{"compound": "Ga1 N1 O2 Zn2", "space_group": "Cmc2₁, no. 36", "system": "vacant Zn site", "method": "DD-RSH-CAM", "remark": "further charges may be stable", "(+/2+) thermodynamic transition level above the valence band edge [eV]": 0.53, "(+/2+) thermodynamic transition level below the conduction band edge [eV]": 3.00, "(−/+) thermodynamic transition level above the valence band edge [eV]": 1.22, "(−/+) thermodynamic transition level below the conduction band edge [eV]": 2.31, "(2−/−) thermodynamic transition level above the valence band edge [eV]": 3.27, "(2−/−) thermodynamic transition level below the conduction band edge [eV]": 0.26}
{"compound": "F2 O1 Pt1", "space_group": "Pca2₁, no. 29", "system": "F antisite on the O site", "method": "r2SCAN+rVV10 with HSE06 band edges", "(0/+) thermodynamic transition level above the valence band edge [eV]": 1.31, "(0/+) thermodynamic transition level below the conduction band edge [eV]": 1.11, "(−/0) thermodynamic transition level above the valence band edge [eV]": 2.33}
{"compound": "Mg2InSbN4", "space_group": "Pmn21", "system": "In on Mg's site", "method": "HSE06 hybrid DFT", "(0/+) thermodynamic transition level above the valence band edge [eV]": 2.21, "(0/+) thermodynamic transition level below the conduction band edge [eV]": 0.03}
{"compound": "calcium oxide", "system": "vacant O site", "method": "r2SCAN with HSE06 band edges", "remark": "further charges may be stable", "(+/2+) thermodynamic transition level above the valence band edge [eV]": 2.12, "(+/2+) thermodynamic transition level below the conduction band edge [eV]": 3.19, "(0/+) thermodynamic transition level above the valence band edge [eV]": 3.92, "(0/+) thermodynamic transition level below the conduction band edge [eV]": 1.39}
{"compound": "praseodymium oxytelluride", "space_group": "I4/mmm, no. 139", "system": "H interstitial", "method": "r2SCAN with HSE06 band edges", "remark": "4f levels left out", "(−/+) thermodynamic transition level above the valence band edge [eV]": 0.98, "(−/+) thermodynamic transition level below the conduction band edge [eV]": 1.38}
{"compound": "Li4 Nb3 O12 Ta1", "space_group": "R3, no. 146", "system": "Nb antisite on the Ta site", "method": "r2SCAN with HSE06 band edges", "remark": "further charges may be stable", "(3+/4+) thermodynamic transition level above the valence band edge [eV]": 0.76, "(3+/4+) thermodynamic transition level below the conduction band edge [eV]": 4.28, "(0/3+) thermodynamic transition level above the valence band edge [eV]": 0.92, "(0/3+) thermodynamic transition level below the conduction band edge [eV]": 4.11}
{"compound": "Ba3 N2 O1 Zn1", "space_group": "P4/mmm, no. 123", "system": "vacant Ba site, site 1a: 0 0 0", "method": "HSE06 hybrid DFT", "(−/0) thermodynamic transition level above the valence band edge [eV]": 0.00, "(−/0) thermodynamic transition level below the conduction band edge [eV]": 1.29, "(2−/−) thermodynamic transition level above the valence band edge [eV]": 0.01, "(2−/−) thermodynamic transition level below the conduction band edge [eV]": 1.28}
{"compound": "PtO2", "space_group": "P63mc", "system": "O vacancy, site 2a at 0 0 0.11", "method": "HSE06 hybrid DFT", "(−/0) thermodynamic transition level above the valence band edge [eV]": 2.18, "(−/0) thermodynamic transition level below the conduction band edge [eV]": 0.86, "(2−/−) thermodynamic transition level above the valence band edge [eV]": 2.89, "(2−/−) thermodynamic transition level below the conduction band edge [eV]": 0.15}
{"compound": "Bi3SbO7", "space_group": "P-1", "system": "N on O's site, site 2i at 0.09 0.93 0.27", "method": "HSE06 hybrid DFT", "(0/+) thermodynamic transition level above the valence band edge [eV]": 0.62, "(0/+) thermodynamic transition level below the conduction band edge [eV]": 2.91, "(−/0) thermodynamic transition level above the valence band edge [eV]": 0.80, "(−/0) thermodynamic transition level below the conduction band edge [eV]": 2.73}
{"compound": "In1 Ir1 Mg1 Zr1", "space_group": "F4̄3m, no. 216", "system": "Ge on the In site", "method": "HSE06 hybrid DFT", "(0/+) thermodynamic transition level above the valence band edge [eV]": 1.09, "(0/+) thermodynamic transition level below the conduction band edge [eV]": 0.01}
{"compound": "Ag1 Cu3 O2", "space_group": "R3̄m, no. 166", "system": "vacant Ag site", "method": "r2SCAN with HSE06 band edges", "(−/0) thermodynamic transition level above the valence band edge [eV]": 0.12, "(−/0) thermodynamic transition level below the conduction band edge [eV]": 1.83}
{"compound": "La2ZnTiO6", "space_group": "P21/c", "system": "Nb on Ti's site", "method": "HSE06 hybrid DFT", "remark": "further charges may be stable", "(0/+) thermodynamic transition level above the valence band edge [eV]": 3.76, "(0/+) thermodynamic transition level below the conduction band edge [eV]": 0.93}
{"compound": "cesium tetrafluoroberyllate", "space_group": "P2₁/c, no. 14", "system": "vacant F site, reduced coordinates (0.03, 0.66, 0.42), position 4e", "method": "HSE06 hybrid DFT", "(0/+) thermodynamic transition level above the valence band edge [eV]": 7.11, "(0/+) thermodynamic transition level below the conduction band edge [eV]": 1.41, "(−/0) thermodynamic transition level above the valence band edge [eV]": 8.30, "(−/0) thermodynamic transition level below the conduction band edge [eV]": 0.22}
{"compound": "Cl1 Nb1 O8 Pb2 Se2", "space_group": "P2₁, no. 4", "system": "Cl antisite on the O site, site 2a: 0.33 0.51 0.76", "method": "DD-RSH-CAM", "(0/+) thermodynamic transition level above the valence band edge [eV]": 3.41, "(0/+) thermodynamic transition level below the conduction band edge [eV]": 1.24, "(−/0) thermodynamic transition level above the valence band edge [eV]": 3.50, "(−/0) thermodynamic transition level below the conduction band edge [eV]": 1.16}
{"compound": "platinum disulfide", "space_group": "R3̄m, no. 166", "system": "Cl on the S site", "method": "HSE06 hybrid DFT", "(0/+) thermodynamic transition level above the valence band edge [eV]": 1.12, "(0/+) thermodynamic transition level below the conduction band edge [eV]": 0.64, "(−/0) thermodynamic transition level above the valence band edge [eV]": 1.70, "(−/0) thermodynamic transition level below the conduction band edge [eV]": 0.06}
{"compound": "strontium orthogermanate", "space_group": "Pna2₁, no. 33", "system": "As on the Ge site, site 4a: 0.02 0.27 0.65", "method": "HSE06 hybrid DFT", "(−/+) thermodynamic transition level above the valence band edge [eV]": 4.05, "(−/+) thermodynamic transition level below the conduction band edge [eV]": 1.42}
{"compound": "Ba1 Mg1 O2", "space_group": "Cmcm, no. 63", "system": "F on the O site, Wyckoff position 4c at (0, 0.69, 0.25)", "method": "r2SCAN with HSE06 band edges", "(0/+) thermodynamic transition level above the valence band edge [eV]": 4.66, "(0/+) thermodynamic transition level below the conduction band edge [eV]": 0.03}
{"compound": "ordered GaSb₀.₇₅As₀.₂₅", "space_group": "P4̄3m, no. 215", "system": "Mg on the Ga site", "method": "DD-RSH-CAM", "(−/0) thermodynamic transition level above the valence band edge [eV]": 0.02, "(−/0) thermodynamic transition level below the conduction band edge [eV]": 0.45}
{"compound": "hafnium germanate", "space_group": "I4₁/a, no. 88", "system": "O self-interstitial", "method": "r2SCAN with HSE06 band edges", "(+/2+) thermodynamic transition level above the valence band edge [eV]": 0.66, "(+/2+) thermodynamic transition level below the conduction band edge [eV]": 5.56, "(0/+) thermodynamic transition level above the valence band edge [eV]": 1.05, "(0/+) thermodynamic transition level below the conduction band edge [eV]": 5.16, "(2−/0) thermodynamic transition level above the valence band edge [eV]": 2.88, "(2−/0) thermodynamic transition level below the conduction band edge [eV]": 3.34}
{"compound": "Be1 Te4 Zn3", "space_group": "I4̄2m, no. 121", "system": "Al on the Zn site, crystallographic site 4d, (x, y, z) = (0, 0.5, 0.25)", "method": "HSE06 hybrid DFT", "(−/+) thermodynamic transition level above the valence band edge [eV]": 2.31, "(−/+) thermodynamic transition level below the conduction band edge [eV]": 0.47}
{"compound": "Ag1 Al1 S4 Zn2", "space_group": "I4̄2m, no. 121", "system": "Li on the Zn site", "method": "r2SCAN with HSE06 band edges", "(−/0) thermodynamic transition level above the valence band edge [eV]": 0.70, "(−/0) thermodynamic transition level below the conduction band edge [eV]": 2.39}
{"compound": "Cd1 Mg2 S3", "space_group": "Fdd2, no. 43", "system": "N on the S site, Wyckoff 16b, (x, y, z) = (0.0, 0.25, 0.37)", "method": "r2SCAN with HSE06 band edges", "(2+/3+) thermodynamic transition level above the valence band edge [eV]": 0.07, "(2+/3+) thermodynamic transition level below the conduction band edge [eV]": 3.50, "(+/2+) thermodynamic transition level above the valence band edge [eV]": 0.56, "(+/2+) thermodynamic transition level below the conduction band edge [eV]": 3.01, "(0/+) thermodynamic transition level above the valence band edge [eV]": 0.72, "(0/+) thermodynamic transition level below the conduction band edge [eV]": 2.86}
{"compound": "Cd5SeS4", "space_group": "R3m", "system": "interstitial S", "method": "HSE06 hybrid DFT", "(+/2+) thermodynamic transition level above the valence band edge [eV]": 0.05, "(+/2+) thermodynamic transition level below the conduction band edge [eV]": 1.67, "(0/+) thermodynamic transition level above the valence band edge [eV]": 0.28, "(0/+) thermodynamic transition level below the conduction band edge [eV]": 1.43}
{"compound": "Ag3 P1 Se4", "space_group": "Pmn2₁, no. 31", "system": "As on the Se site, Wyckoff 4b, (x, y, z) = (0.23, 0.64, 0.5)", "method": "r2SCAN with HSE06 band edges", "remark": "further charges may be stable", "(−/0) thermodynamic transition level above the valence band edge [eV]": 0.82, "(−/0) thermodynamic transition level below the conduction band edge [eV]": 0.59}
{"compound": "MgSeO3", "space_group": "Pnma", "system": "Fe on Mg's site", "method": "HSE06 hybrid DFT", "(0/+) thermodynamic transition level above the valence band edge [eV]": 1.46, "(0/+) thermodynamic transition level below the conduction band edge [eV]": 4.16, "(4−/0) thermodynamic transition level above the valence band edge [eV]": 4.52, "(4−/0) thermodynamic transition level below the conduction band edge [eV]": 1.09}
{"compound": "X2-yttrium orthosilicate", "system": "As on the Si site", "method": "r2SCAN with HSE06 band edges", "(−/+) thermodynamic transition level above the valence band edge [eV]": 4.05, "(−/+) thermodynamic transition level below the conduction band edge [eV]": 2.46, "(3−/−) thermodynamic transition level above the valence band edge [eV]": 5.26, "(3−/−) thermodynamic transition level below the conduction band edge [eV]": 1.25}
{"compound": "Cu2CdSnSe3S", "space_group": "Cm", "system": "Cu vacancy", "method": "HSE06 hybrid DFT", "(−/0) thermodynamic transition level above the valence band edge [eV]": 0.04, "(−/0) thermodynamic transition level below the conduction band edge [eV]": 0.70}
{"compound": "calcium zinc oxysulfide", "space_group": "P6₃mc, no. 186", "system": "N on the O site", "method": "r2SCAN with HSE06 band edges", "(0/+) thermodynamic transition level above the valence band edge [eV]": 0.48, "(0/+) thermodynamic transition level below the conduction band edge [eV]": 3.56, "(−/0) thermodynamic transition level above the valence band edge [eV]": 1.85, "(−/0) thermodynamic transition level below the conduction band edge [eV]": 2.19}
{"compound": "BiPS4", "space_group": "Ibca", "system": "Zr on Bi's site, site 8e at 0 0.25 0.11", "method": "DD-RSH-CAM", "remark": "further charges may be stable", "(0/+) thermodynamic transition level above the valence band edge [eV]": 2.30, "(0/+) thermodynamic transition level below the conduction band edge [eV]": 0.22}
{"compound": "RbCu2VS4", "space_group": "Ama2", "system": "S vacancy, site 4b at 0.25 0.3 0.51", "method": "DD-RSH-CAM", "remark": "further charges may be stable", "(0/+) thermodynamic transition level above the valence band edge [eV]": 1.51, "(0/+) thermodynamic transition level below the conduction band edge [eV]": 1.56}
{"compound": "Ca2ZnN2", "space_group": "I4/mmm", "system": "Mn on Zn's site", "method": "HSE06 hybrid DFT", "(0/+) thermodynamic transition level above the valence band edge [eV]": 0.49, "(0/+) thermodynamic transition level below the conduction band edge [eV]": 1.15, "(−/0) thermodynamic transition level above the valence band edge [eV]": 0.61, "(−/0) thermodynamic transition level below the conduction band edge [eV]": 1.04}
{"compound": "h-BN", "space_group": "P63/mmc", "system": "B on N's site next to Be on B's site", "method": "HSE06 hybrid DFT", "remark": "B_N–Be_B(+1) may not be converged", "(0/+) thermodynamic transition level above the valence band edge [eV]": 1.83, "(0/+) thermodynamic transition level below the conduction band edge [eV]": 3.72}